Calculated properties

Within r2SCAN+rVV10, C2/c Pd5B2(100) on P63/mmc Ru(0001), fit 4 is found to have an interfacial work of separation of 3.85 J m-2, a shortest nearest-neighbour distance across the interface of 2.11 angstrom and a contact potential difference Φ(Pd5B2) − Φ(Ru) of -0.320 eV.
trigonal ScAl3Ga2N6 in P3m1 was studied in MACE-MPA-0+D3(BJ) (machine-learned potential), where its compression modulus equals 172 GPa.
orthorhombic Hg2TaNbO6 in Ima2 was studied in DFT (r2SCAN), where its net magnetization equals 0.00 μB/atom.
CaMnSi2O6 in R-3 was studied in G0W0+BSE, where its E_b^exc of the direct-exciton ground state equals 0.662 eV and its BSE refractive index at 589 nm equals 1.730. In the lab, CaMnSi2O6 (phase not stated) shows a refractive index of 1.71 (at 589 nm, least principal value).